First-principles data

GaAsO4 (space group I-4, No. 82)
functional: PBEsol
frequency of the lowest Γ-point optical mode (negative values denote imaginary frequencies): 131.7 cm⁻¹
direction-averaged optical dielectric constant: 2.789
mean coefficient of linear thermal expansion at T = 300 K: 4.671 ppm/K
overall Grueneisen parameter (T = 300 K): 0.181
molar heat capacity at constant pressure and 300 K: 107.76 J/(mol K)
S_298.15: 125.76 J/(mol K)
observed: GaAsO4 (P3121): heat capacity = 118.26 J/(mol K) (298 K)

TiWRhGa (space group Imm2)
functional: PBEsol+DMFT
coefficient of the T-linear term in the electronic heat capacity: 12.124 mJ/(mol K²)